Crystal	Symmetry	Theory	Result
C₆H₄N₃NaO₃S	P2₁/c	r2SCAN+rVV10	unit cell volume (Z = 4) 841.7 Å³; volume per atom 11.69 Å³
SnGe₂C₄Si	Ama2	r²SCAN	cell volume 400.0 Å³; number of formula units Z 4